GGA-PBEsol gives vacancy-ordered double perovskite cesium hexaiodoplatinate a cell volume (36 atoms) of 1440 Å³. GGA-PBEsol predicts that Re1 V8 (I4/mmm, no. 139) has a unit cell volume (18 atoms) of 235.4 Å³. HSE12 predicts that Bi1 Hf1 (P213, no. 198) has a unit cell volume of 189.2 Å³, a number of atoms in the cell of 8 and a volume per atom of 23.65 Å³. r2SCAN+rVV10 predicts that C4H12N2O9SU (C2/m, no. 12) has a volume of the conventional unit cell of 1174 Å³, a number of formula units Z of 4 and a volume per atom of 10.12 Å³. PBE+D3 predicts that gray selenium (Se) has a cell volume V of 78.01 Å³ and a number of atoms in the cell of 3. rVV10 predicts that H2 S1 Se1 Sr1 (P3m1, no. 156) has a conventional cell volume of 114.9 Å³, a number of atoms in the cell of 5 and a volume per atom of 22.99 Å³. r²SCAN predicts that Hf1 In6 Zr1 (I4mm, no. 107) has a unit-cell volume of 354.5 Å³, a number of formula units Z of 2 and a volume per atom of 22.16 Å³. PET-OMat-S (machine-learned potential) predicts that Co1 Pd2 (Pnma, no. 62) has a unit cell volume of 168.5 Å³ and a number of atoms in the cell of 12. GGA-PBEsol predicts that ordered Sc0.5In0.5N (R-3m, no. 166) has a volume of the conventional unit cell (hexagonal axes, 12 atoms) of 144.0 Å³ and a volume per atom of 12.00 Å³. GGA-PBEsol gives Zn5Se2Te3 (Imm2) a unit cell volume (20 atoms) of 511.6 Å³. PET-OMAD-S (machine-learned potential) predicts that Hf1 La1 Pt2 (Amm2, no. 38) has a conventional cell volume of 170.0 Å³ and a number of formula units Z of 2. r²SCAN gives O5 Pb2 W1 (C2/c, no. 15) a volume of the unit cell (32 atoms) of 468.8 Å³.